First-principles data

At the SCAN+rVV10 level, iridium oxide in No. 136 shows a mean density of states in a window of roughly ±0.4 eV centred on EF of 0.457 states/eV per atom.
According to HSE06+SOC, TiS3 in P21/m has a Seebeck coefficient S of the undoped material at 600 K of 84 μV K⁻¹ and a Seebeck coefficient S of the undoped material at 900 K of 59 μV K⁻¹.
According to DFT-r2SCAN, Al3 Ga1 In2 P6 in No. 115 has a lowest ω_opt(Γ) (< 0 if imaginary) of 58.76 cm-1, a mean κ_lat (T = 300 K) of 30.61 W m-1 K-1, a phonon thermal conductivity perpendicular to the c-axis at 300 K of 36.45 W m-1 K-1, a lattice contribution to the c-axis thermal conductivity at 300 K of 18.93 W m-1 K-1 and an isotopically pure lattice thermal conductivity κ_pure at 300 K, averaged over x, y and z of 30.85 W m-1 K-1.
At the DFT-r2SCAN level, Ca11 Fe2 N10 in No. 8 shows a bulk modulus B of 59 GPa.
At the DFT-PBEsol level, Cd1 Hg2 Se2 Te1 in No. 44 shows a density of 7.261 g/cm^3, a mean NN distance of 2.670 Å, a lattice parameter a of 4.424 Å, a b-axis length of 13.26 Å, a cell length c of 6.232 Å and an average of the 4 shortest interatomic distances from the Cd site of 2.713 Å.
At the DFT-r2SCAN level, Ag1 Sc1 Se3 Sn1 in No. 63 shows a density of states effective mass for electrons of 2.2 m0, a CB effective density of states at 300 K of 8.1e+19 per cm³, an E_CB2 − E_CB1 of 0.00 eV, a hole effective mass of 0.67 m0, a valence-band density-of-states effective mass of 0.82 m0 and a Nv at 300 K of 1.9e+19 per cm³.
According to r2SCAN shifted to the HSE06 gap, Au3 Sb4 Tm3 in No. 220 has an α at 589 nm (direct transitions only) of 73 per μm and a η_max of an ideal 0.5 μm thick solar cell (direct transitions only) of 23.2 %.
At the DFT-r2SCAN level, Co1 Mn2 Ni1 in No. 123 shows a magnetic moment per atom of 2.26 μB/atom.
According to DFT-HSE06, SrEuNb4O12 in Amm2 has a calculated band gap of 0.37 eV.
According to DFT-r2SCAN, Ca6 Ir1 Pd1 Sr2 in No. 225 has an energy above hull (E_hull) of 41 meV atom⁻¹, an atomisation energy per atom of 2.99 eV/atom, a density of 3.20 g/cm^3 and a spin-orbit-corrected formation energy per atom of -0.250 eV/atom.
At the r2SCAN+rVV10 with HSE06 band edges level, a film of C(0001) [P6₃/mmc] on GeAsSe(001) [Pnna] (remark: this method failed a lab check: a barrier's change between two metals on one substrate) shows a φBn of 0.72 eV and a φBp of 1.56 eV.
According to DFT-r2SCAN, C2 Nb1 Zr1 in No. 166 has a Zr 4d electron count per atom (filled states) of 2.8, a Nb 4d electron count per atom (filled states) of 3.8, a C 2p electron count per atom (filled states) of 3.3 and a normalized first moment of the occupied C 2p projected density of states about EF of -3.73 eV.
At the r2SCAN+U level, Mg1 Mn1 O4 in No. 20 shows an ε1 at 633 nm of 6.6 and an ε″(633 nm) of 1.8.
At the DFT-r2SCAN level, Au1 Rh2 Sn4 in No. 166 shows an imaginary part of the interband dielectric function at 0.5 eV of 39, an imaginary part of the interband dielectric function at 0.75 eV of 44, an imaginary part of the interband dielectric function at 1 eV of 20, an imaginary part of the interband dielectric function at 1.25 eV of 18, an imaginary part of the interband dielectric function at 1.5 eV of 17 and an imaginary part of the interband dielectric function at 2 eV of 15.
At the DFT-r2SCAN level, Ag2 Mn1 Pt5 in No. 139 shows a Mn spin moment magnitude (with SOC) of 4.05 μB and a total spin moment M_spin with spin–orbit coupling (SOC) of 5.06 μB per formula unit.
At the DFT-HSE06 level, Ac5Mo2O12 in C2/m shows a maximum absolute site-projected moment within Mo spheres of 0.81 μB.
According to DFT-r2SCAN, As4 Ir1 Ni3 Y2 in No. 115 has a NN Ni–As separation of 2.30 Å, a NN Ir–As separation of 2.46 Å and a NN Y–As separation of 3.12 Å.
According to DFT-r2SCAN, Al1 B4 Ti1 in No. 71 has a bulk modulus B of 225 GPa.
At the r2SCAN+rVV10 level, brownmillerite Sr2In2O5 in Ima2 (remark: doubtful: it includes the strain energy of another functional's geometry) shows a formation energy of -2.44 eV/atom.
At the r2SCAN+rVV10 level, Cr1 Mo1 Ti2 in No. 123 (in the unit cell of V₂CrMo) shows a mean density of states in a window of roughly ±0.2 eV centred on EF of 0.922 states/eV per atom, a mean magnitude of the group velocity on the Fermi surface of 4.277 10⁵ m/s, a spin polarisation in the vicinity of the Fermi level of -23.15 % and a maximum local spin moment of 2.205 μB.
According to HSE12, the Ti1 Zn6 Zr5 (010) surface in No. 65 (slab thickness = 13.8 Å) has an E_vac − EF of 3.98 eV.
According to DFT-r2SCAN, Mg3 Sn1 in No. 194 has a r.m.s. amplitude of thermal vibration of Mg along the c-axis at T = 298 K of 0.128 Å, an rms thermal displacement of Mg atoms normal to the c axis at 298 K of 0.123 Å, a r.m.s. amplitude of thermal vibration of Sn along the c-axis at T = 298 K of 0.118 Å and an rms thermal displacement of Sn atoms normal to the c axis at 298 K of 0.112 Å.
According to DFT-r2SCAN, Co3 Sc3 Si2 Sn1 in No. 189 has a density of 5.60 g/cm^3, an atomisation energy per atom of 4.88 eV/atom and a density of states at the Fermi level of 0.317 per eV per atom.
According to DFT-r2SCAN, HfZr3Cu4 in Cm has a width of the hyperbolic frequency range of 0.00 eV and an average interband ε₂ between 800 and 2500 nm of 49.